Calculated properties

| Formula | Space group | Functional | Remark | Result |
|---|---|---|---|---|
| orthorhombic Ti3V2Hf3 | Immm, No. 71 | r²SCAN | - | cell volume 287.6 Å³; number of formula units Z 2 |
| Nb3VC2N2 | Cm | PET-OMat-S (machine-learned potential) | - | cell volume (Z = 2) 173.8 Å³ |
| orthorhombic HFeO2 | Pmn21, No. 31 | SevenNet-l3i5 (machine-learned potential) | - | cell volume 69.04 Å³; number of formula units Z 2; volume per atom 8.630 Å³ |
| monoclinic LaYNb2O8 | P2, No. 3 | SevenNet-l3i5 (machine-learned potential) | - | cell volume (12 atoms) 160.7 Å³ |
| paraelectric SrBi2Ta2O9 | I4/mmm, No. 139 | r²SCANh | - | cell volume (Z = 2) 373.2 Å³ |
| rhombohedral Co4Zn2GaGe | R-3m, No. 166 | r²SCAN | - | cell volume (hexagonal axes) 276.5 Å³; number of formula units Z 3 |
| cubic BaSrCaRuO6 | F-43m, No. 216 | r²SCAN+D3(BJ) | not the ground state | cell volume 560.4 Å³; number of atoms in the cell 40 |
| Ba3Pb3V4S16 | C2/m | GGA-PBEsol | - | cell volume 1295 Å³; number of formula units Z 2 |
| rock-salt CdO | - | HSE06+D3 | - | cell volume 101.2 Å³; number of atoms in the cell 8 |
| tetragonal TiGe2 | I4/mmm, No. 139 | PET-MAD-S 1.6 (machine-learned potential) | - | cell volume 95.12 Å³; number of atoms in the cell 6 |
| Sn3GaN | Cmcm | r²SCAN | - | cell volume (20 atoms) 414.9 Å³ |
| tetragonal BaMg6Al2 | P4/mmm, No. 123 | HSE | - | cell volume 227.3 Å³; number of atoms in the cell 9 |
| orthorhombic Cs2HfS4 | Pbca, No. 61 | r²SCAN+rVV10 | - | cell volume (56 atoms) 1668 Å³ |
| monoclinic CdIn2Se2Te2 | C2, No. 5 | MACE-MPA-0 (machine-learned potential) | - | cell volume 476.3 Å³; number of atoms in the cell 14 |
| tetragonal AgAuIn2Se4 | I-4, No. 82 | r²SCAN | - | cell volume (16 atoms) 445.7 Å³ |
| tetragonal Co7Pb | I4/mmm, No. 139 | r²SCAN | doubtful | cell volume 199.7 Å³; number of formula units Z 2; volume per atom 12.48 Å³ |
| DyErSe2Br2 | Pmm2 | r²SCAN+rVV10 | - | cell volume (Z = 1) 180.3 Å³ |
| tetragonal Y3Pt5Cu2 | P4/mbm, No. 127 | r²SCAN | - | cell volume 358.0 Å³; number of formula units Z 2 |
| C15 NbCr2 | Fd-3m | SevenNet-l3i5 (machine-learned potential) | - | cell volume 336.9 Å³; number of atoms in the cell 24; volume per atom 14.04 Å³ |
| rhombohedral Hf2SnB | R-3m, No. 166 | r²SCAN | - | cell volume (hexagonal axes) 224.4 Å³; number of atoms in the cell 12; volume per atom 18.70 Å³ |
| Cs2LiInF6 | P-3m1 | PET-MAD-S 1.6 (machine-learned potential) | - | cell volume 182.8 Å³; number of formula units Z 1; volume per atom 18.28 Å³ |
| Heusler Co2FeGe | Fm-3m | GGA-PBEsol | - | cell volume (Z = 4) 180.1 Å³ |
| hexagonal TaNbC2 | P-6m2, No. 187 | GGA-PBE | - | cell volume 44.79 Å³; number of formula units Z 1 |
| half-Heusler ZrNiSn | F-43m, No. 216 | vdW-DF3-opt2 | - | cell volume (12 atoms) 227.5 Å³ |
| tetragonal Li2PbGeS4 | I-42m, No. 121 | HSE06+D3 | - | cell volume 314.7 Å³; number of formula units Z 2; volume per atom 19.67 Å³ |
| Hf2Zr3N4 | P-3m1 | r²SCAN | - | cell volume 119.0 Å³; number of formula units Z 1; volume per atom 13.22 Å³ |
| HfSnO4 | P21/c | GGA-PBE | - | cell volume (Z = 2) 152.5 Å³ |
| monoclinic Li2PbIrBr8 | P2/m, No. 10 | r²SCAN+rVV10 | - | cell volume (12 atoms) 319.3 Å³ |
| triclinic CoPt4Cu5 | P-1, No. 2 | r²SCAN | - | cell volume 131.5 Å³; number of formula units Z 1 |
| orthorhombic NaVP2S6 | Fdd2, No. 43 | r²SCAN | - | cell volume 1907 Å³; number of formula units Z 8; volume per atom 23.84 Å³ |
| tetragonal Ca3BeN2O | P4/mmm, No. 123 | BLYP | - | cell volume 104.1 Å³; number of atoms in the cell 7 |
| trigonal TiTaNbN3 | P3m1, No. 156 | TPSS | - | cell volume (Z = 1) 62.86 Å³; volume per atom 10.48 Å³ |